* Fe2Pt in C2/m: DFT (r2SCAN) nearest neighbours (Fe–Pt) 2.62 Å
* Cs2PdH2 in I4/mmm, no. 139: sX-LDA computed band gap 1.80 eV
* BaIr4S8 in C2/m, no. 12: r2SCAN + SOC (remark: The undoped crystal's own electrons and holes change the coefficient by 10 μV/K or more up to 10¹⁹ per cm³ at 900 K, and the second set's often at heavier doping and lower temperature too. Those values hang on the gap, and on giving electrons and holes the same relaxation time. r2SCAN usually makes a gap too narrow. HSE06 gives these bands a gap of 1.61 eV) undoped Seebeck coefficient (600 K) -199 μV/K, undoped Seebeck coefficient (900 K) -79 μV/K
* NiPtAg2 in P4mm, no. 99: DFT (r2SCAN) formation energy 0.04 eV per atom
* Sc3Hf in Imm2, no. 44: DFT (r2SCAN) magnetisation 0.16 T, spin polarisation at Fermi level -8 %
* Pb2(CN2)Cl2 in C2/m, no. 12: DFT (r2SCAN) formation energy -0.61 eV per atom
* Pt5InAs in P4/mmm, no. 123, holes in the valence band: r2SCAN + SOC (remark: The undoped crystal's own electrons and holes change the coefficient by 10 μV/K or more up to 10²⁰ per cm³ at 300 K, up to 10²¹ at 600 K and up to 10²¹ at 900 K, and the second set's often at heavier doping and lower temperature too. Those values, of which some even have their sign reversed, hang on the overlap, and on giving electrons and holes the same relaxation time. r2SCAN can close a real gap. HSE06 gives these bands no gap) Seebeck coefficient at 300 K (doping 1e+18 per cm³) -3 μV/K, Seebeck coefficient at 300 K (doping 1e+19 per cm³) -3 μV/K, Seebeck coefficient at 300 K (doping 1e+20 per cm³) -2 μV/K, Seebeck coefficient at 300 K (doping 1e+21 per cm³) 5 μV/K
* In2CS in I-42d: hybrid DFT (HSE06) computed least direct gap 1.45 eV, computed band gap with spin-orbit coupling 1.44 eV
* FrMnAtO6 in P312: r2SCAN+U Curie Weiss temperature -32 K
* Li4Ni3Sb(PO4)4 in Pm, no. 6: r2SCAN+U Curie temperature 14 K, mean field temperature 25 K, Curie Weiss temperature -22 K, magnon bandwidth 8.3 meV, spin wave stiffness 76 meV Å², exchange stiffness 0.10 pJ/m
* ZrNbSiGe in Pmmm, no. 47: DFT (r2SCAN) density of states within about 0.2 eV of the Fermi level 0.539 states/eV per atom, mean Fermi velocity 5.601 10⁵ m/s
* PrMoO3 in Pnma, no. 62: r2SCAN+U bulk modulus 182 GPa
* GeSi7 in I-42m: DFT (r2SCAN) volume 20.4 Å³ per atom
* ZnO, pair made of a Li substitutional on Zn and a Na substitutional on Zn: PBE0 (remark: Li_Zn probably holds its hole too weakly here; a level of Na_Zn may be missing) binding energy (positive if they attract) (Li_Zn(-1) + Na_Zn(-1) → Li_Zn–Na_Zn(-2)) -0.53 eV
* Y2PdAu in P21/m, no. 11: DFT (r2SCAN) electrons per atom (filled shells, Y 4d) 2.0, band centre from the Fermi level (filled shells, Y 4d) -2.30 eV, electrons per atom (filled shells, Pd 4d) 9.3, band centre from the Fermi level (filled shells, Pd 4d) -3.28 eV, electrons per atom (filled shells, Au 5d) 9.5, band centre from the Fermi level (filled shells, Au 5d) -5.38 eV
* CaCuF6 in P-1, no. 2: r2SCAN and HSE06 static dielectric constant 8.5
* Y7Cu3 in P63mc, no. 186: DFT (r2SCAN) resistivity times mean free path along worst axis 47.6 ×10⁻¹⁶ Ω m², spin polarisation of current -15 %
* 2H-WSe2 in P63/mmc, no. 194, pair made of a Nb substitutional on W and the Se vacancy: hybrid DFT (HSE06) net spin moment (charge -1) 0 μB
* BaAu2GeS4 in C2221, no. 20: r2SCAN shifted to the HSE06 gap refractive index at long wavelengths 2.54, electronic permittivity 6.45, refractive index at 589 nm 2.80, birefringence at long wavelengths 0.195, birefringence at 589 nm 0.280, onset of direct absorption at 1 per μm 2.09 eV
* PtN2 in Pa-3: r2SCAN shifted to the HSE06 gap direct absorption at 589 nm 0.00 per μm, efficiency of an ideal solar cell 0.5 μm thick by direct absorption 7.3 %
* RbLiHfS3 in Cmcm, no. 63, Rb vacancy: hybrid DFT (HSE06) (remark: further charges may be stable) transition level above valence band (0/-1) 0.01 eV, transition level below conduction band (0/-1) 2.50 eV
* CdC4N2H4Cl2 in C2/m, no. 12, Cl vacancy, in equilibrium with the phases into which the crystal would decompose: r2SCAN+rVV10 with HSE06 band edges (remark: further charges may be stable) formation energy with Fermi level in mid gap 0.28 eV
* NaLa2CsTe4 in P2/m: MACE-MPA-0 (machine-learned potential) (remark: without LO-TO splitting) highest zone-center phonon frequency 142 cm⁻¹
* Y3Te2Se in C2/m, no. 12: r2SCAN+rVV10 field gradient Vzz (Se) -0.74 ×10²¹ V/m², field gradient's asymmetry (Se) 0.37